In$_{2}$Al$_{2}$P$_{2}$SbAs (space group Pm)
functional: r²SCAN
remark: doubtful: it includes the strain energy of another functional's geometry
mixing enthalpy with respect to R3m InAlPAs and R3m InAlPSb: 8.959 meV/atom